Calculated properties

NaMgSbTe3 (P21/m, #11)
functional: r2SCAN+rVV10
calculated band gap: 1.19 eV

Ag2Ga2STe3 (P3m1, #156), constrained to the In2Ga2STe3 lattice
functional: r2SCAN+D3(BJ)
calculated band gap: 0.00 eV

TiSnTe4 (P3m1, #156), constrained to the ZrSnTe4 lattice
functional: HSE12+SOC
calculated band gap: 0.00 eV

MgNi3Al9 (C2/m, #12)
functional: r²SCAN
calculated band gap: 0.00 eV

Mg2CdHgSeTe3 (Pm, #6)
functional: HSE
calculated band gap: 1.76 eV

Rb2BaHg2Se4 (C2/m, #12)
functional: HSE
calculated band gap: 1.68 eV

CsCeCdSe3 (Cmcm, #63), based on the r²SCAN-rVV10 crystal structure
functional: PBE0
calculated band gap: 3.77 eV
observed: band gap 2.4 eV (orthorhombic)

Ta4Ga3Al (Pmm2, #25), +0.5% strain applied along the [001] axis
functional: GGA-PBEsol
calculated band gap: 0.00 eV

FePdPtAu5 (Pmm2, #25)
functional: HSE
remark: not the ground state
calculated band gap: 0.00 eV

SiO2 (P212121)
functional: r²SCAN
calculated band gap: 6.34 eV
observed: SiO2 (phase not stated): band gap 9.0 eV (indirect)

CaLiYIn (F-43m, #216), constrained to the CaLiScIn lattice
functional: HSE12s+SOC
calculated band gap: 0.00 eV

Sn3Si2Ge (Imm2, #44), (001)-plane biaxial strain: -1.5%
functional: PBE0-1/3
calculated band gap: 1.81 eV

MgHgSi2As4 (I-4, #82), constrained to the MgHgSi2P4 lattice
functional: M05-2X
calculated band gap: 3.76 eV

V3B4 (Immm, #71), constrained to the Mo3B4 lattice
functional: MS2
calculated band gap: 0.00 eV

ZrMoSe4 (P-6m2, #187), constrained to the TiMoSe4 lattice
functional: r²SCAN
calculated band gap: 0.00 eV

CdIn2I2Br2 (C2/m, #12)
functional: HSE
calculated band gap: 2.26 eV

MnCr2PbSe6 (R3, #146)
functional: GGA-PBEsol
calculated band gap: 0.00 eV

Ga2Al3P4As (Imm2, #44), external pressure of 4 GPa
functional: HSE
calculated band gap: 2.10 eV

LaCuAl2 (Cmcm, #63)
functional: r²SCAN
calculated band gap: 0.00 eV

RbErS2 (R-3m)
functional: HSE
remark: 4f levels left out
calculated band gap: 3.22 eV

Cs2SiI6 (Fm-3m, #225)
functional: HSE06 with spin-orbit coupling
calculated band gap: 0.87 eV

La3ReO6Cl3 (P63/m, #176)
functional: HSE
calculated band gap: 2.41 eV

TlMgMnTe3 (P21/m, #11)
functional: r2SCAN+rVV10
calculated band gap: 0.19 eV

Cs2CdMnCl6 (Fm-3m)
functional: HSE
calculated band gap: 3.33 eV

AsF4 (P1, #1), external pressure of 6 GPa
functional: HSE06+D3(BJ)
calculated band gap: 6.61 eV

C10H8Cl2N2OSV (P-1, #2)
functional: HSE
calculated band gap: 3.44 eV

Hf2SnS5Se (P3m1, #156)
functional: r²SCAN
calculated band gap: 0.86 eV

HfZrN2 (P-3m1)
functional: HSE
calculated band gap: 0.00 eV

BiCu2Te3 (Cc, #9)
functional: r2SCAN+rVV10
calculated band gap: 0.00 eV

KOsBr6 (R-3m)
functional: r2SCAN+rVV10
calculated band gap: 0.61 eV

Ba2NaAuO4 (P4/mmm)
functional: HSE
calculated band gap: 3.06 eV

MgNb2S4 (Pnnm)
functional: HSE
calculated band gap: 0.93 eV